According to PET-MAD-S 1.6 (machine-learned potential), rock-salt cadmium sulfide has a cell volume V of 161.6 Å³ and a number of atoms in the cell of 8.

At the rev-vdW-DF2 level, Nb2Te3 (P63/mmc) shows a cell volume V of 246.4 Å³ and a number of atoms in the cell of 10.